{"formula": "PaOF3", "sg": "R3m", "xc": "r2SCAN+rVV10", "cell volume (hexagonal axes) [Å³]": 229.5, "number of formula units Z": 3}
{"formula": "cubic BaTiO3", "sg": "Pm-3m", "xc": "PBEsol", "cell volume [Å³]": 63.14, "number of atoms in the cell": 5, "volume per atom [Å³]": 12.63}
{"formula": "PbSi5C6", "sg": "P3m1", "xc": "r²SCAN", "cell volume (12 atoms) [Å³]": 138.0}
{"formula": "BeP2", "sg": "P41212", "xc": "PET-OMat-S (machine-learned potential)", "cell volume [Å³]": 394.6, "number of formula units Z": 8}
{"formula": "AgCu2Al3O6", "sg": "C2/m", "xc": "PBEsol", "cell volume [Å³]": 246.1, "number of atoms in the cell": 24, "volume per atom [Å³]": 10.25}
{"formula": "GdGa4", "sg": "Imma", "xc": "r²SCAN", "cell volume (20 atoms) [Å³]": 378.4}
{"formula": "La5O2NS4", "sg": "C2/m", "xc": "HSE06+D3", "cell volume (48 atoms) [Å³]": 1012, "volume per atom [Å³]": 21.08}
{"formula": "Be2SnPbPAs3", "sg": "P1", "xc": "r²SCAN", "cell volume [Å³]": 177.5, "number of formula units Z": 1}
{"formula": "Fr2KYbCl6", "sg": "Fm-3m", "xc": "r2SCAN+rVV10", "cell volume [Å³]": 1342, "number of formula units Z": 4}
{"formula": "RbAg3Br6", "sg": "Cmmm", "xc": "r²SCAN", "cell volume [Å³]": 614.5, "number of formula units Z": 2, "volume per atom [Å³]": 30.73}
{"formula": "Ge2SiO6", "sg": "C2", "xc": "r2SCAN+rVV10", "cell volume [Å³]": 231.5, "number of formula units Z": 2}
{"formula": "MgV2O6", "sg": "C2/m", "xc": "PET-MAD-S 1.6+D3(BJ) (machine-learned potential)", "cell volume (18 atoms) [Å³]": 227.2}
{"formula": "Mg2InAlO5", "sg": "P63/mmc", "xc": "PBEsol", "cell volume (18 atoms) [Å³]": 204.9, "volume per atom [Å³]": 11.38}
{"formula": "HfIrAuIn", "sg": "F-43m", "xc": "r²SCAN", "cell volume (Z = 4) [Å³]": 289.1}
{"formula": "LiCuO2", "sg": "C2/m", "xc": "r2SCAN+rVV10", "cell volume [Å³]": 73.04, "number of atoms in the cell": 8}
{"formula": "C16 Zr2Ni", "sg": "I4/mcm", "xc": "r²SCAN", "cell volume [Å³]": 219.7, "number of formula units Z": 4}
{"formula": "Ag3In3TeSe5", "sg": "Cm", "xc": "PBEsol", "cell volume (24 atoms) [Å³]": 538.7}
{"formula": "ScZn2Se3F", "sg": "P-6m2", "xc": "PBEsol", "cell volume (Z = 1) [Å³]": 119.5}
{"formula": "K2Zn2W3O12", "sg": "C2", "xc": "r²SCAN", "cell volume (38 atoms) [Å³]": 744.8}
{"formula": "marcasite-type NiSb2", "xc": "PBE", "cell volume [Å³]": 129.5, "number of formula units Z": 2}
{"formula": "Bi2In2Sb2Te9", "sg": "Cm", "xc": "r2SCAN+D3(BJ)", "cell volume [Å³]": 992.1, "number of atoms in the cell": 30, "volume per atom [Å³]": 33.07}
{"formula": "KNa2YBrCl5", "sg": "P1", "xc": "HSE06", "cell volume (10 atoms) [Å³]": 296.6}
{"formula": "InSiSe3", "sg": "P-31m", "xc": "r2SCAN+rVV10", "cell volume [Å³]": 249.8, "number of atoms in the cell": 10, "volume per atom [Å³]": 24.98}
{"formula": "delafossite CuInO2", "xc": "r2SCAN0", "cell volume (hexagonal axes) [Å³]": 161.2, "number of atoms in the cell": 12}
{"formula": "MgAsSe3", "sg": "R-3", "xc": "r2SCAN+rVV10", "cell volume (hexagonal axes, 30 atoms) [Å³]": 744.4}
{"formula": "post-perovskite MgGeO3", "sg": "Cmcm", "xc": "optB88-vdW", "cell volume (20 atoms) [Å³]": 192.0}
{"formula": "LaAm2N3", "sg": "C2/m", "xc": "r²SCAN", "cell volume [Å³]": 396.0, "number of atoms in the cell": 24}
{"formula": "MgSrO4", "sg": "I422", "xc": "PBEsol", "cell volume [Å³]": 137.7, "number of atoms in the cell": 12}
{"formula": "C28H26Sn2", "sg": "P-1", "xc": "HSE06+D3", "cell volume (Z = 1) [Å³]": 602.7}
{"formula": "CoPdNi2Si8", "sg": "Cm", "xc": "r²SCAN", "cell volume [Å³]": 323.2, "number of atoms in the cell": 24}
{"formula": "Cs2CdCl2Br2", "sg": "I4/mmm", "xc": "WC", "cell volume [Å³]": 492.1, "number of atoms in the cell": 14}
{"formula": "MgGaAlTe3Se", "sg": "P1", "xc": "r2SCAN+rVV10", "cell volume [Å³]": 211.9, "number of atoms in the cell": 7}